Simulation summary

Task: estimate the HSE06 result for VPd6Au2 (C2/m) (remark: another spin order may be lower).
Answer: net moment 2.00 μB/formula unit

Q: What does r2SCAN+rVV10 give for MgZnHfO4 (P4122)?
A: The total magnetic moment is 0.00 μB per formula unit.

Task: estimate the r²SCAN result for LiLaMg2 (Fm-3m).
Answer: total spin moment 0.00 μB per formula unit

Task: estimate the HISS result for FeCo2Al3 (P4/mmm).
Answer: magnetic moment per formula unit 0.34 μB

Q: What does r2SCAN+rVV10 give for RhAs (Pnma)?
A: The net magnetic moment is 0.00 μB per formula unit.

Q: What does r²SCAN give for HfBi (Cmcm)?
A: The magnetic moment is 0.00 μB per formula unit.

Task: estimate the r²SCAN result for Ga4C3 (R-3m).
Answer: magnetic moment per formula unit 0.00 μB

Task: estimate the LDA result for MoVSe2Te2 (P3m1) (remark: another spin order may be lower).
Answer: net moment per formula unit 0.79 μB

Q: What does LDA give for Ru3Co (Imm2)?
A: The magnetic moment is 0.28 μB per formula unit.

Q: What does vdW-DF-C09 give for Pd4GeV (P-6m2) (remark: another spin order may be lower)?
A: The magnetic moment is 1.82 μB/formula unit.

Task: estimate the r²SCAN result for Hg2Pb (P6222).
Answer: net magnetic moment 0.00 μB per formula unit

Q: What does r2SCAN+rVV10 give for Y5Al3 (P63/mcm) (remark: the magnetic order is undecided)?
A: The total spin moment is 0.38 μB/formula unit.